Calculated properties

With r2SCAN, we obtain for bismuth indate (Cmc2_1, orthorhombic) a total magnetization of 0.00 μB per formula unit.
With HSE06, we obtain for silver indium selenide (R-3m, rhombohedral) a magnetic moment of 0.00 μB/formula unit.
Calculations on BaSr2TiO5 (Immm, orthorhombic) with r2SCAN yield a total spin moment per formula unit of 0.00 μB.
Calculations on CrVO3 (R3c, rhombohedral) with HSE03 (remark: not the ground state) yield a total spin moment per formula unit of 5.0 μB.
Calculations on Co2Al2Ge (P-3m1, trigonal) with r2SCAN yield a net magnetic moment of 0.00 μB per formula unit.
With r²SCAN+rVV10, we obtain for K2SnTe3 (P-1, triclinic) a net magnetic moment of 0.00 μB per formula unit.
Calculations on ilmenite-type lithium niobate (R-3, rhombohedral) with r²SCANh yield a M_tot per f.u. of 0.00 Bohr magnetons.
Calculations on Sc8RhGa3 (P6_3mc, hexagonal) with r2SCAN yield a magnetic moment of 0.00 μB per formula unit.
With BLYP, we obtain for rock-salt vanadium nitride (Fm-3m, cubic) (remark: in its own antiferromagnetic order) a M_tot per f.u. of 0.00 Bohr magnetons.
With r2SCAN, we obtain for CrPt5 (Cmmm) (remark: other calculations of this phase find no net moment) a net moment per formula unit of 3.34 μB.
With optB86b-vdW, we obtain for Ga2GeSe (I-42d, tetragonal) a total spin moment per formula unit of 0.00 μB.
Calculations on cobalt oxyhydroxide (Pbcn, orthorhombic) with r²SCAN+rVV10 yield a total spin moment of 0.00 μB per formula unit.
With r2SCAN, we obtain for Cu2Zr2O5 (P2_1/c, monoclinic) a M_tot per f.u. of 0.00 Bohr magnetons.
With PBE0, we obtain for Ba16Hf7MoO32 (P4/mmm, tetragonal) (remark: the magnetic order is undecided) a total spin moment of 2.00 μB/formula unit.
With r2SCAN, we obtain for Ni5Pt4 (I4/mmm, tetragonal) a magnetic moment per formula unit of 5.86 μB.
With PBE, we obtain for Hf6NbVN8 (P2/m, monoclinic) (remark: another spin order may be lower) a M_tot per f.u. of 0.96 Bohr magnetons.
Calculations on CrTiO3 (R3c, rhombohedral) with r²SCAN+rVV10 yield a magnetic moment of 2.0 μB/formula unit.
With r2SCAN, we obtain for InFeTiO4 (Imma) a net magnetic moment of 0.01 μB/formula unit.
With r2SCAN, we obtain for Fe2Ta2Te5Se (Pm) (remark: another spin order may be lower) a total magnetization of 4.68 μB per formula unit.
Calculations on Na2MnSiSe4 (I-4, tetragonal) with r2SCAN yield a M_tot per f.u. of 0.00 Bohr magnetons.
Calculations on Cr3MoO6 (R3, rhombohedral) with r2SCAN yield a net moment per formula unit of 0.00 μB.
Calculations on Pb8Tb18CoI18 (P-3m1, trigonal) with r²SCAN+rVV10 (remark: 4f moments left out; the magnetic order is undecided) yield a total magnetization of 0.00 μB per formula unit.
With r2SCAN, we obtain for Mn2BeAl (Fm-3m, cubic) a magnetic moment of 4.6 μB/formula unit.
Calculations on NbBeB (I4_1md, tetragonal) with r2SCAN yield a total spin moment of 0.00 μB per formula unit.
With r2SCAN, we obtain for La3Mn5ZrO14 (P321) (remark: another spin order may be lower) a total spin moment per formula unit of 19.99 μB.
Calculations on CrI2Cl (C2/m, monoclinic) with r²SCAN+rVV10 (remark: the magnetic order is undecided) yield a total magnetic moment per formula unit of 3.0 μB.
With PBE, we obtain for RuCo2 (C2/m, monoclinic) (remark: another spin order may be lower) a net magnetic moment of 2.78 μB/formula unit.
Calculations on MgAl2SiN4 (Pmn2_1, orthorhombic) with rev-vdW-DF2 yield a total spin moment of 0.00 μB per formula unit.
With r2SCAN, we obtain for Ba5C2F2 (I4/mmm, tetragonal) (remark: the magnetic order is undecided) a total magnetic moment per formula unit of 2.46 μB.
Calculations on FeNi5Ga2N2 (I4/mmm, tetragonal) with LDA (remark: another spin order may be lower) yield a M_tot per f.u. of 2.05 Bohr magnetons.
Calculations on Mn13Ge2 (P-1, triclinic) with r2SCAN yield a net magnetic moment of 0.00 μB per formula unit.
Calculations on hexagonal dinickel phosphide with r²SCAN-L yield a total spin moment of 0.00 μB per formula unit.